Computed values

Q: What does r²SCAN give for MnRhGa2 (P4/mmm)?
A: The volume is 13.8 Å³ per atom.